Computed values

V2CuGa [No. 40] was studied in r2SCAN, where its volume of the unit cell equals 212.2 Å³ and its number of atoms in the cell equals 16.